Calculated properties

Crystal, Space group, Method, Result
Co2Ni3Zn4, P2/m, DFT-r2SCAN, volume of the conventional unit cell 209.5 Å³; number of atoms in the cell 18
TiTaMo₆, P4/mmm, DFT-r2SCAN, volume of the conventional unit cell (Z = 1) 126.7 Å³; volume per atom 15.84 Å³
Y2Ni3TlGe4, P-4m2, DFT-HSE06, volume of the conventional unit cell 172.9 Å³; number of formula units Z 1; volume per atom 17.29 Å³
BaPbOS, R3m, DFT-PBE, volume of the conventional unit cell (hexagonal axes) 300.7 Å³; number of formula units Z 3; volume per atom 25.06 Å³